EuScGe in I4/mmm by r²SCAN → PDOS(EF) of europium 5d orbitals per eV per atom of Eu 0.086, PDOS(EF) of europium 4f orbitals per eV per atom of Eu 0.58, PDOS(EF) of scandium 3d orbitals per eV per atom of Sc 0.24, PDOS(EF) of germanium 4s orbitals per eV per atom of Ge 0.001, PDOS(EF) of germanium 4p orbitals per eV per atom of Ge 0.094
Y3PN5 in I4/mcm by r²SCAN → mean net atomic charge of Y from Bader analysis 2.06 e, mean net atomic charge of P from Bader analysis 3.55 e, mean net atomic charge of N from Bader analysis -1.95 e
Pb3Ga3SbSi2O14 in P321 by r²SCAN (remark: has imaginary modes; without LO-TO splitting) → maximum zone-center phonon frequency (no LO-TO splitting) 980 1/cm
1T-HfS2 in P-3m1 by DFT-LDA → calculated VBM–CBM gap 0.58 eV [measured: band gap 1.96 eV]
Rb2YbCdAs2 in P-4m2 by r2SCAN+rVV10 → n(Rb 4p) per atom summed over filled states 6.0, occupied Rb 4p band centre relative to the VBM -13.14 eV, n(Yb 5d) per atom summed over filled states 2.0, n(Yb 4f) per atom summed over filled states 13.8, occupied Yb 4f band centre relative to the VBM -0.08 eV, n(Cd 4d) per atom summed over filled states 10
La2RhCuZn4 in Amm2, (010) surface plane, La2RhCuZn4-terminated, with La2RhCuZn4 beneath by r²SCAN → scalar surface stress ½ Tr f (positive if tensile) 1.1 N/m
Ba2NCl in R-3m, (10-11) surface plane, terminated by a half-occupied layer of Cl, with Ba beneath, from the bulk band edges by r2SCAN+rVV10 → surface ionization potential (IP) 2.58 eV
BaHfN2 in I-42d by r²SCAN → bulk modulus divided by modulus of rigidity 2.77, speed of sound (longitudinal) 4.22 km s⁻¹, transverse sound velocity 2.08 km s⁻¹, average speed of sound 2.34 km s⁻¹, Debye temperature TD 260 K, glass limit of κ_lat 0.65 W/mK
AgIn4AlSe8 in P-42m by r²SCAN (remark: signs depend on the cell's orientation) → d14 coefficient for second-harmonic generation -39.1 pm/V
SrSc2Pt2 in I4/mmm by r²SCAN → n(Sc 3d) per atom summed over filled states 1.8, occupied Sc 3d band centre relative to EF -2.42 eV, n(Pt 5d) per atom summed over filled states 9.1, occupied Pt 5d band centre relative to EF -3.83 eV
MnAu4Zn3 in I4/mmm by WC (remark: doubtful: it includes the strain energy of another functional's geometry) → formation energy from the elements -0.18 eV per atom
Ba4Pt2Ga3 in C2/m by r²SCAN → lightness in the CIE L*a*b* color space 77, a* value -2, b* 10, C* 10
MgZnO2 in P3m1, (11-20) surface plane, MgZnO2-terminated, with MgZnO2 beneath by r²SCAN → surface energy per unit area 1.28 J/m^2
CdAs2 in I4_122 by r2SCAN+rVV10 → calculated min. direct gap 1.13 eV
C10H8Br2CdCl2N2 in P2_1/c by r2SCAN+rVV10 → distance to the convex hull 303 meV per atom, atomisation energy per atom 4.65 eV per atom, volumetric mass density 2.58 g/cc
WSi7GeC7 in Cm, far configuration by SevenNet-0 (machine-learned potential) (remark: doubtful: the cells may differ in a second way, such as a distortion that only some of them made, so their differences needn't come from the stated change) → E_int of the pair (< 0 for attraction) -0.410 eV